Computed values

1. Ag4FeY5 [P4/mmm, tetragonal]: DFT (PBEsol) unit cell volume (Z = 1) 220.5 Å³
2. FeB-type LaSi: DFT-LDA unit cell volume 193.8 Å³, number of atoms in the cell 8
3. InY3S6 [R3, rhombohedral]: MS1 unit cell volume (hexagonal axes, Z = 3) 746.8 Å³
4. D019 GaFe3 [P6_3/mmc, hexagonal]: WC unit cell volume (8 atoms) 94.07 Å³
5. GaRh4Mg2Si [P4/mmm, tetragonal]: DFT (r2SCAN) unit cell volume 108.0 Å³, number of formula units Z 1
6. Sn3Mg4GeSb8 [P1, triclinic]: DFT (r2SCAN) unit cell volume (16 atoms) 543.5 Å³
7. Ta2PtTe2Se4 [C2/m, monoclinic]: rVV10 unit cell volume (Z = 2) 444.8 Å³
8. P3Te2S2 [C2/m, monoclinic]: DFT (PBEsol) unit cell volume 310.5 Å³, number of formula units Z 2